First-principles data

At the HSEsol level, Al at the In position (site 2 of 4) in Ba2In5Ga3 (C222, #21) (1-in-15 replacement) shows a DOS near EF (about ±0.4 eV) of 0.223 states/eV per atom.
At the DFT-HSE06 level, SrAgAl6 (P4/mmm, #123) shows a DOS near EF (about ±0.4 eV) of 0.231 states/eV per atom.
At the WC level, Ta2Nb2Au (C2/m) shows a DOS near EF (about ±0.4 eV) of 0.933 states/eV per atom.
According to r2SCAN+rVV10, Zr5SSe4Te5 (P3m1, #156) has a DOS near EF (about ±0.4 eV) of 0.256 states/eV per atom.